First-principles data

Formula & Space group & expt. & Theory & Result \\
\hline
Al$_2$TaHf$_3$C$_2$ & P3m1 & - & DFT (r2SCAN) & interband contribution to ε$_2$ at 3 eV 15; interband contribution to ε$_2$ at 5 eV 9.2 \\
C$_{28}$H$_{26}$Mn$_2$N$_4$O$_{10}$ & P$\bar{1}$ & - & r2SCAN+rVV10 & Weiss constant θ 1.1 K \\
scheelite-type calcium tungstate & - & bulk modulus = 77.28 GPa (tetragonal, 295 K, Hill average of measured adiabatic single-crystal elastic constants) & r2SCAN+U & bulk modulus K 85 GPa \\
Zn$_3$Fe$_3$As$_4$ & P$\bar{4}$m2 & - & r2SCAN+rVV10 & D$_{calc}$ 5.97 g/cm3; E$_{compound}$ − E$_{competing}$ phases 107 meV/atom; cohesive energy of the solid 3.25 eV atom⁻¹ \\